First-principles data

PBEsol gives CrCoCu in Imm2 a conventional cell volume of 64.14 Å³ and a number of formula units Z of 2. r²SCAN predicts that gold (Au) in Pm-3n has a conventional cell volume of 145.4 Å³ and a number of atoms in the cell of 8. r²SCAN gives Ir6Zn3AlGa2 in Immm a conventional cell volume of 325.3 Å³ and a number of atoms in the cell of 24. r²SCAN gives monoclinic double perovskite Sr2InNbO6 a conventional cell volume of 268.6 Å³, a number of atoms in the cell of 20 and a volume per atom of 13.43 Å³.